Simulation summary

With r2SCAN, we obtain for Ca2Zn2Al3 intermetallic [C2/m] a 400–700 nm absorption cross section per volume of a sphere in water in the small-particle limit of 14 μm²/μm³ and a 700–1350 nm absorption cross section per volume of a sphere in water in the small-particle limit of 5.1 μm²/μm³.
Calculations on Pd4Cu3As2 (palladium copper arsenide) [P-3m1] with r2SCAN yield a 400–700 nm absorption cross section per volume of a sphere in water in the small-particle limit of 19 μm²/μm³ and a 700–1350 nm absorption cross section per volume of a sphere in water in the small-particle limit of 6.3 μm²/μm³.
Calculations on Au7Zn2Al2 intermetallic [Imm2] with r2SCAN yield a 400–700 nm absorption cross section per volume of a sphere in water in the small-particle limit of 15 μm²/μm³ and a 700–1350 nm absorption cross section per volume of a sphere in water in the small-particle limit of 2.5 μm²/μm³.
With r2SCAN, we obtain for YScPt2Ga2 intermetallic [P-3m1] a 400–700 nm absorption cross section per volume of a sphere in water in the small-particle limit of 18 μm²/μm³ and a 700–1350 nm absorption cross section per volume of a sphere in water in the small-particle limit of 8.3 μm²/μm³.
With r2SCAN, we obtain for YPt4In4 [P63/mmc] a 400–700 nm absorption cross section per volume of a sphere in water in the small-particle limit of 21 μm²/μm³ and a 700–1350 nm absorption cross section per volume of a sphere in water in the small-particle limit of 5.6 μm²/μm³.
With r2SCAN, we obtain for CaMgIn6 intermetallic [P4/mmm] a 400–700 nm absorption cross section per volume of a sphere in water in the small-particle limit of 7.6 μm²/μm³ and a 700–1350 nm absorption cross section per volume of a sphere in water in the small-particle limit of 1.4 μm²/μm³.
Calculations on C15 ZrMo2 [Fd-3m] with r2SCAN yield a 400–700 nm absorption cross section per volume of a sphere in water in the small-particle limit of 8.9 μm²/μm³ and a 700–1350 nm absorption cross section per volume of a sphere in water in the small-particle limit of 2.6 μm²/μm³.
Calculations on SrLa2Ag2Al7 intermetallic [R-3m] with r2SCAN yield a 400–700 nm absorption cross section per volume of a sphere in water in the small-particle limit of 13 μm²/μm³ and a 700–1350 nm absorption cross section per volume of a sphere in water in the small-particle limit of 3.9 μm²/μm³.